DFT results

SrCaRu2SiGe (space group P4mm) | hybrid DFT (HSE06) | cell volume per atom 22 A^3/atom
BaAuAs2 (space group Cmcm) | MVS | DOS near EF (about ±0.2 eV) 0.305 states/eV per atom